According to DFT-HSE06, Be on Al's site next to a vacancy of Al in wurtzite AlN in P63mc (remark: Be_Al–v_Al(-4) may not be converged; Be_Al–v_Al can rearrange into a lower defect; v_Al can rearrange into a lower defect) has a binding energy (energy released on pairing) for Be_Al⁻ + V_Al³⁻ -> (Be_Al-V_Al)⁴⁻ of -1.44 eV.

At the DFT-HSE06 level, the Hᵢ-V_N complex in Si₂N₂O (disilicon dinitride oxide) in Cmc2₁ (remark: v_N–H_i can rearrange into a lower defect; v_N(+3) can rearrange into a lower defect; v_N can rearrange into a lower defect) shows a binding energy (energy released on pairing) for p-type limit, EF = Ev of -0.99 eV.

At the DFT-HSE06 level, the Fᵢ-Mg_Zn complex in InGaZnO₄ (IGZO) in P2/m (an ordered alloy) (remark: Mg_Zn–F_i can rearrange into a lower defect; F_i can rearrange into a lower defect) shows a binding energy (energy released on pairing) for Mg_Zn⁰ + Fᵢ²⁺ -> (Mg_Zn-Fᵢ)²⁺ of 0.28 eV, a binding energy (energy released on pairing) for Mg_Zn⁰ + Fᵢ⁰ -> (Mg_Zn-Fᵢ)⁰ of 0.31 eV and a binding energy (energy released on pairing) for Mg_Zn⁰ + Fᵢ⁻ -> (Mg_Zn-Fᵢ)⁻ of 0.32 eV.

According to DFT-HSE06, the Liᵢ-S_O complex in monoclinic hafnium oxide (remark: a level of S_O–Li_i may be missing) has a binding energy (energy released on pairing) for EF = Ev + Eg/2 of 0.09 eV.

According to DFT-HSE06, As on Si's site next to Mg on Si's site in α-quartz SiO2 in P3221 (remark: As_Si–Mg_Si(-3) has rearranged away from the named sites; the host may rearrange around As_Si–Mg_Si(-3); As_Si–Mg_Si(-3) may not be converged) has a binding energy (energy released on pairing) for n-type limit, EF = Ec of -1.46 eV.

According to DFT-r2SCAN, the Hᵢ-V_As complex in c-boron arsenide (remark: v_As–H_i can rearrange into a lower defect; v_As(+1) can rearrange into a lower defect) has a binding energy (energy released on pairing) for V_As⁺ + Hᵢ⁰ -> (V_As-Hᵢ)⁺ of 3.36 eV.

At the DFT-r2SCAN level, the Mg_In-Hf_In complex in cubic indium oxide shows a binding energy (energy released on pairing) for Hf_In⁺ + Mg_In⁰ -> (Hf_In-Mg_In)⁺ of 0.20 eV and a binding energy (energy released on pairing) for Hf_In⁺ + Mg_In⁻ -> (Hf_In-Mg_In)⁰ of 0.48 eV.

According to PBE0, the V_Al-Ca_Al complex in sapphire (alumina) (remark: Ca_Al–v_Al(+2) can rearrange into a lower defect; the host may rearrange around Ca_Al–v_Al(+2); Ca_Al–v_Al can rearrange into a lower defect; v_Al(+2) can rearrange into a lower defect; the host may rearrange around v_Al(+2); v_Al can rearrange into a lower defect) has a binding energy (energy released on pairing) for Ca_Al⁰ + V_Al²⁺ -> (Ca_Al-V_Al)²⁺ of 1.42 eV.